DFT results

compound, space group, method, conventional cell volume [Å³], number of formula units Z
GeSiO4, C2221, DFT (PBE), 366.3, 4